According to SCAN, ilmenite NaSbO$_3$ has a calculated largest energy gap near the Fermi level of 3.333 eV and a calculated ε(lowest unoccupied) − ε(highest occupied) of 3.333 eV. Measurements on it find a band gap of 3.6 eV (ilmenite).

According to HSE06@PBE, Se incorporated on the Te sublattice in MgCdTe$_2$ (P-4m2, tetragonal) (1 out of 16) has a calculated largest energy gap near the Fermi level of 2.093 eV and a calculated ε(lowest unoccupied) − ε(highest occupied) of 2.093 eV.

According to DFT (LDA), P substituting for C (site 2 of 3) in SnSi5C6 (P31m) (1 in 18) has a calculated largest energy gap near the Fermi level of 2.115 eV and a calculated ε(lowest unoccupied) − ε(highest occupied) of 0.000 eV.

According to DFT-HSE06, In incorporated on the Zn sublattice in HgZnSeTe (R3m, rhombohedral) (1 out of 7) (remark: doubtful) has a calculated largest energy gap near the Fermi level of 0.499 eV and a total spin magnetic moment of the cell of 1 μB.